formula & space group & case & theory & median vg (heat carriers, highest-κ direction) [km s⁻¹] & median phonon scattering time for heat-carrying modes in the direction of best heat conduction [ps] \\
\hline
NaLuS2 (sodium lutetium sulfide) & R-3m & temp. 600 K & r2SCAN & 1.6 & 4.3 \\
PtS2 & R-3m & at 300 K & r²SCAN+rVV10 & 2.7 & 52 \\